Simulation summary

Calculations on Pt on AlGaN2(0001) with r²SCAN with HSE06 band edges (remark: this method failed its lab check) yield a Schottky barrier height for electrons of 2.54 eV and a Schottky barrier height for holes of 1.64 eV.
With r²SCAN, we obtain for Ba<sub>2</sub>PbTiO<sub>6</sub> in Fm-3m, No. 225 an E<sub>f</sub> of -2.66 eV per atom.
With r²SCAN + spin-orbit coupling, we obtain for positive charge carriers (holes) in ordered Hg<sub>0.5</sub>Zn<sub>0.5</sub>Se in Pna2<sub>1</sub>, No. 33 (remark: The undoped crystal's own electrons and holes change the coefficient by 10 μV/K or more up to 10¹⁸ per cm³ at 600 K and up to 10¹⁹ at 900 K, and the second set's often at heavier doping and lower temperature too. Those values, of which some even have their sign reversed, hang on the gap, and on giving electrons and holes the same relaxation time. r2SCAN usually makes a gap too narrow. HSE06 gives these bands a gap of 0.97 eV) a 300 K Seebeck coefficient when doped to 1e+18 carriers per cubic centimeter of 464 uV/K, a 300 K Seebeck coefficient when doped to 1e+19 carriers per cubic centimeter of 278 uV/K, a 300 K Seebeck coefficient when doped to 1e+20 carriers per cubic centimeter of 128 uV/K and a 300 K Seebeck coefficient when doped to 1e+21 carriers per cubic centimeter of 44 uV/K.
Calculations on K<sub>2</sub>LiAs in Cmcm, No. 63 with DD-r²SCANH yield a calculated largest gap near E<sub>F</sub> of 1.931 eV and a calculated E<sub>gap</sub> (HOMO-LUMO) of 1.931 eV.
With r²SCAN+rVV10, we obtain for amorphous LaTiAlHfO<sub>x</sub> (La:Ti:Al:Hf = 59:28:8:5) (remark: a learned potential made the glass) an average Born effective charge of Al of 2.76 e, an average Born effective charge of Hf of 4.82 e, an average Born effective charge of La of 4.21 e, an average Born effective charge of O of -2.52 e and an average Born effective charge of Ti of 4.40 e.
Calculations on amorphous Sb–Te–S (5 at.% Sb, 47 at.% Te and 48 at.% S) with r²SCAN+rVV10 (remark: a learned potential made the glass; this method failed its lab check; its conductivities tend to be low) yield an AF thermal conductivity at 100 K of 0.136 W m-1 K-1, an AF thermal conductivity at 150 K of 0.142 W m-1 K-1, an AF thermal conductivity at 200 K of 0.145 W m-1 K-1, an AF thermal conductivity at 250 K of 0.146 W m-1 K-1, an AF thermal conductivity at 400 K of 0.148 W m-1 K-1 and an AF thermal conductivity at 500 K of 0.148 W m-1 K-1.
With G0W0 from r²SCAN, we obtain for Nb2Ru3Zn in Cmmm a G0W0 quasiparticle lifetime of electrons 2 eV above the Fermi level of 6.7 fs, an electron λ<sub>inel</sub> (2 eV, G₀W₀) of 2.1 nm, an electron λ<sub>inel</sub> (5 eV, G₀W₀) of 1.3 nm, a hot-hole lifetime at 2 eV (G0W0) of 15.2 fs and an inelastic scattering length of holes at 2 eV in the G0W0 approximation of 5.0 nm.
Calculations on Hf2Ta2C3 in C2/m with r²SCAN yield a total DOS at the Fermi energy calculated with SOC of 0.30 per eV per atom and a binding energy per atom relative to free atoms (SOC included) of 8.01 eV per atom.